{"compound": "A15 SnMo3", "space_group": "Pm-3n, cubic", "method": "DFT (LDA)", "unit cell volume [Å³]": 126.8, "number of atoms in the cell": 8}
{"compound": "LiHfNO", "space_group": "P-6m2", "method": "rMS-RPBEl", "unit cell volume [Å³]": 47.85, "number of atoms in the cell": 4}
{"compound": "Al3InAs3P", "space_group": "Cm, monoclinic", "method": "PET-OMAD-S (machine-learned potential)", "unit cell volume (16 atoms) [Å³]": 374.4}
{"compound": "L21 MnRh2Ge", "method": "DFT (PBEsol)", "unit cell volume [Å³]": 213.8, "number of formula units Z": 4}